First-principles data

Crystal; Symmetry; System; Method; Remark; Result
tetragonal Ba₂Au₄GaSi₃; P4̄m2; -; r²SCAN; metallic, and in good metals electrons carry most of the heat; "bulk over shear modulus 2.14; longitudinal sound speed 3.77 km/s; transverse sound speed 2.02 km/s; mean sound speed 2.26 km/s; Debye temperature 241 K; minimum lattice thermal conductivity 0.56 W/(m K)"
trigonal B₃PSb₂; P3m1; -; PET-OMat-S (machine-learned potential); -; formation energy 0.25 eV per atom
a-Ge₃₁Te₁₆Se₅₃ (at.%); -; -; r2SCAN+rVV10; a learned potential made the glass; density 4.51 g/cm³
rhombohedral TlPbTeCl; R3m; -; r²SCAN; -; hole mass (harmonic mean over directions) 0.398 m_e
half-Heusler NdPdBi; -; -; r2SCAN+rVV10; -; "vibrational free energy (50 K) 19 meV/atom; vibrational free energy (100 K) 12 meV/atom; vibrational free energy (200 K) -16 meV/atom; vibrational free energy (298 K) -55 meV/atom; vibrational free energy (600 K) -221 meV/atom; vibrational free energy (1000 K) -501 meV/atom"
monoclinic Ti₂Ta₂C₃; C2/m; -; r²SCAN; -; "permittivity at 633 nm (ε1) 2.9; permittivity at 633 nm (ε2) 18"
LaIr2Sn2; P21/m; -; r²SCAN; -; theoretical band gap with spin-orbit coupling 0.00 eV
tetragonal TbPtIn₅; P4/mmm; -; r2SCAN with the coupling to phonons; -; Sommerfeld coefficient γ in r2SCAN 8.40 mJ/(mol K²)
VCo3; Pm-3m; Pb substituting for V, 1 in 8; HSE06; -; density of states within about 0.4 eV of the Fermi level 0.297 states/eV per atom
orthorhombic La₁₂Cu₅In; Immm; -; r²SCAN; -; formation energy -0.15 eV per atom
trigonal Nb₂Ru₄Zn₃; P3̄m1; -; r²SCAN; -; "field gradient Vzz (Nb) 3.48 ×10²¹ V/m²; field gradient's asymmetry (Nb) 0.00; quadrupole coupling size (Nb) 27.0 MHz; highest NQR line (Nb) 4.49 MHz"
rhombohedral Ca₂Pt₃Ag; R3̄m; lattice parameters set to Ca₂Pt₃Cu values; PBEsol; -; "resistivity from phonons at 300 K (in the basal plane) 21.44 μΩ cm; resistivity from phonons at 300 K (along c) 22.04 μΩ cm; electron-phonon coupling constant λ 0.328; electrons' mean free path at 300 K 7.213 nm"
RbEu4F10; I4/mmm; -; r²SCAN; -; "mean Bader basin volume (Rb) 24.6 Å³; mean Bader basin volume (Eu) 17.4 Å³; mean Bader basin volume (F) 15.4 Å³"
triclinic C₁₂H₁₂Eu₂O₁₆; P1̄; -; r2SCAN+rVV10; -; "layer electron affinity 5.94 eV; layer net moment 6 μB per formula unit; layer thickness between outermost nuclei 10.93 Å; layer spacing in the crystal 7.81 Å; shortest contact between layers 1.70 Å"
orthorhombic Gd₂ZrO₅; Cmcm; -; r2SCAN and HSE06; -; highest polar longitudinal frequency 758 cm-1
low quartz (SiO₂); -; Sn_Si; r2SCAN with HSE06 band edges; -; "transition level above valence band (0/-1) 6.09 eV; transition level below conduction band (0/-1) 1.68 eV; transition level above valence band (-1/-2) 6.26 eV; transition level below conduction band (-1/-2) 1.52 eV"
orthorhombic Sc₂InGaN₄; Ima2; -; HSE06; -; theoretical band gap 2.97 eV
hexagonal GePBr; P6₃mc; -; r2SCAN+D3(BJ); -; "lattice constant a 3.615 Å; lattice constant c 12.31 Å; density 4.375 g/cm³; mean distance to the nearest neighbour 2.515 Å; shortest distance from P to its first shell of neighbours 2.340 Å; longest distance from P to its first shell of neighbours 2.340 Å"
SrCoMoN3; P-1; -; r2SCAN+rVV10; -; volume 14.7 Å³ per atom
AlB2-type ScB₂; P6/mmm; biaxial ε∥ = +1.6%, (0001) plane; HSE12s; -; "density of states within about 0.2 eV of the Fermi level 0.223 states/eV per atom; mean Fermi velocity 7.320 10⁵ m/s; energy relative to the unstrained cell 8.925 meV/atom; mean in-plane stress, positive in tension 8.749 GPa"
hexagonal Ba₅Re₃O₁₅Cl; P6₃cm; -; r2SCAN shifted to the HSE06 gap; -; "refractive index at long wavelengths 2.00; electronic permittivity 4.01; refractive index at 589 nm 2.06; birefringence at long wavelengths 0.072; birefringence at 589 nm 0.086; Abbe number 25"
YFeNi; Imma; -; r²SCAN; metallic, and in good metals electrons carry most of the heat; "bulk over shear modulus 2.19; longitudinal sound speed 4.86 km/s; transverse sound speed 2.59 km/s; mean sound speed 2.89 km/s; Debye temperature 341 K; minimum lattice thermal conductivity 0.88 W/(m K)"
monoclinic Rb₃SmHo₂Te₆; C2/m; -; r2SCAN+rVV10; -; volume 36.8 Å³ per atom
rhombohedral PbMg₃Br₈; R3̄m; -; r2SCAN+rVV10; -; "energy above hull 46 meV/atom; cohesive energy 3.20 eV/atom; density 4.38 g/cm³; formation energy with spin-orbit coupling -1.474 eV/atom"